First-principles data

PuRu2Si2 (space group I4/mmm) | r2SCAN | net moment per formula unit: 0.00 μB
Cd2SnGeN4 (space group Pmn21) | r2SCAN | magnetic moment: 0.00 μB/formula unit
NaCuCO3 (space group Ibca) | r2SCAN+rVV10 | magnetic moment per formula unit: 0.00 μB
MnRu2O6 (space group P-31m, no. 162) | r2SCAN+U | magnetic moment: 1.00 μB per formula unit